{"compound": "Al2Te2BrCl", "space_group": "Cm", "method": "r²SCAN+rVV10 shifted to the HSE06 gap", "long-wavelength index of refraction": 2.18, "electronic dielectric constant": 4.74, "RI at 589 nm": 2.28, "Δn(λ → ∞)": 0.182, "optical birefringence at 589 nm": 0.250, "Abbe value": 15}
{"compound": "LaPt4Au", "space_group": "F-43m", "method": "r²SCAN", "calculated E_gap with SO coupling [eV]": 0.00}